Calculated properties

| crystal | space group | theory | result |
|---|---|---|---|
| NpOsSi | Pnma | r2SCAN | EFG Vzz (Si) 1.81 ×10²¹ V/m²; asymmetry parameter of the electric field gradient at Si 0.90 |
| AgGa₂AsTe₂ | I4̄m2 | PBEsol | lowest optical-branch frequency at the BZ center (negative for an imaginary mode) 30.96 1/cm; mean κ_lat (T = 300 K) 3.272 W/(m·K); lattice thermal conductivity perpendicular to the c axis at 300 K 3.875 W/(m·K); direction-averaged lattice contribution to the thermal conductivity at 300 K with every element isotopically pure 3.310 W/(m·K) |
| Mn2Au6Zn | P42/mnm | r2SCAN | μ_0M_s 0.69 T; spin polarisation P(EF) -3 % |
| CuMgScSe₃ | Cmcm | r2SCAN | effective mass of electrons 0.95 m_e |